compound & space group & functional & result \\
\hline
MgY$_2$ScC & P4/mmm & OFR2 & volume of the conventional unit cell (Z = 1) 112.8 Å³ \\
Cu$_3$NiPd$_2$O$_6$ & I4$_1$22 & DFT-r2SCAN & volume of the conventional unit cell (48 atoms) 532.8 Å³ \\
Mn$_4$FeGe$_3$ & P$\bar{6}$c2 & DFT-r2SCAN & volume of the conventional unit cell (Z = 2) 221.8 Å³; volume per atom 13.86 Å³ \\
HgCdZn & P3m1 & r2SCAN+rVV10 & volume of the conventional unit cell (Z = 1) 59.52 Å³; volume per atom 19.84 Å³ \\